DFT results

cubic Sr2TiSnO6 [Fm-3m] was studied in r²SCANh, where its conventional cell volume (40 atoms) equals 501.2 Å³. tetragonal MgV2O4 [I4_1/a] was studied in r²SCAN+U, where its conventional cell volume equals 299.3 Å³, its number of atoms in the cell equals 28 and its volume per atom equals 10.69 Å³. orthorhombic Ti2NbVO8 [Pmmm] was studied in GGA-PBEsol, where its unit cell volume (Z = 1) equals 127.0 Å³. orthorhombic Ba2MgBi2 [Ibam] was studied in PET-MAD-S 1.6 (machine-learned potential), where its unit cell volume (Z = 4) equals 803.6 Å³ and its volume per atom equals 40.18 Å³. orthorhombic Sr2CdWO6 [Imm2] was studied in GGA-PBEsol, where its unit cell volume equals 277.8 Å³, its number of formula units Z equals 2 and its volume per atom equals 13.89 Å³. Within HSE, monoclinic La2CoRh2Ni [C2/m] is found to have a cell volume (12 atoms) of 205.5 Å³. Within WC, cubic NbAl3 [Pm-3m] is found to have a unit cell volume (Z = 1) of 62.69 Å³. Within r²SCAN, orthorhombic CoPd17Si9 [Amm2] is found to have a volume of the unit cell (Z = 2) of 758.7 Å³. rhombohedral Fe6AgSn4 [R-3m] was studied in GGA-PBEsol, where its cell volume V (hexagonal axes) equals 505.9 Å³ and its number of formula units Z equals 3. Within HSE, rhombohedral RbSbF6 [R-3] is found to have a conventional cell volume (hexagonal axes, Z = 3) of 629.6 Å³. Ag2CuSiS4 [I-4] was studied in SevenNet-l3i5 (machine-learned potential), where its cell volume V (Z = 2) equals 328.5 Å³ and its volume per atom equals 20.53 Å³. Within MACE-MPA-0+D3(BJ) (machine-learned potential), orthorhombic Ag2TeO3 [Pma2] is found to have a volume of the unit cell of 178.8 Å³, a number of atoms in the cell of 12 and a volume per atom of 14.90 Å³. Within r²SCAN, Zr2TiBi [P4/mmm] is found to have a unit cell volume of 89.08 Å³ and a number of formula units Z of 1. tetragonal LiGaAs4 [P4_1] was studied in r²SCANh, where its volume of the conventional unit cell (Z = 4) equals 567.8 Å³ and its volume per atom equals 23.66 Å³. triclinic C14N2H6SeO [P1] was studied in r²SCAN+D4, where its cell volume (Z = 1) equals 250.4 Å³. Within GGA-PBEsol, monoclinic PdIrGe [Pm] is found to have a cell volume (Z = 3) of 133.3 Å³. BaSnO3 [R-3] was studied in HSE, where its volume of the unit cell (hexagonal axes, Z = 6) equals 483.5 Å³. tetragonal SrLaRuO4 [I4mm] was studied in r²SCAN, where its volume of the unit cell equals 193.9 Å³ and its number of formula units Z equals 2. Within r²SCAN, tetragonal Y5Zn2Bi [I4/mcm] is found to have a conventional cell volume of 858.9 Å³, a number of atoms in the cell of 32 and a volume per atom of 26.84 Å³. Within MS2, Tl2Te [C2/c] is found to have a volume of the unit cell (Z = 44) of 4244 Å³. anti-ThCr2Si2-type La2BiO2 was studied in r²SCAN, where its cell volume V (10 atoms) equals 236.7 Å³. NaNbB2O6 [Cc] was studied in r²SCAN+rVV10, where its unit cell volume equals 483.2 Å³, its number of atoms in the cell equals 40 and its volume per atom equals 12.08 Å³. Within HSE, rocksalt GaP is found to have a conventional cell volume of 133.8 Å³ and a number of formula units Z of 4. hexagonal NaSnAs [P6_3mc] was studied in GGA-PBE, where its unit cell volume equals 174.1 Å³ and its number of atoms in the cell equals 6. triclinic Sb4Ta2O11 [P-1] was studied in GGA-PBEsol, where its unit cell volume (Z = 2) equals 485.3 Å³ and its volume per atom equals 14.27 Å³. Within r²SCAN+D3(BJ), trigonal Zr4Te7Se [P3m1] is found to have a cell volume of 363.6 Å³ and a number of formula units Z of 1. monoclinic Ca2YI6 [P2/m] was studied in r²SCAN+rVV10, where its cell volume (18 atoms) equals 706.7 Å³. orthorhombic Er2FeGe4 [Amm2] was studied in r²SCAN+rVV10, where its unit cell volume (Z = 2) equals 263.9 Å³ and its volume per atom equals 18.85 Å³. trigonal ordered AlP0.5As0.375Sb0.125 [P3m1] was studied in GGA-PBEsol, where its unit cell volume (16 atoms) equals 357.8 Å³. Within r²SCAN+U, rhombohedral Ni5O8 [R-3m] is found to have a unit-cell volume (hexagonal axes) of 399.8 Å³ and a number of atoms in the cell of 39. Within SevenNet-0 (machine-learned potential), rhombohedral LaRu12B6 [R-3m] is found to have a unit cell volume (hexagonal axes, 57 atoms) of 724.7 Å³ and a volume per atom of 12.71 Å³. Hf2Si [P63/mmc] was studied in LDA, where its volume of the conventional unit cell (6 atoms) equals 104.7 Å³.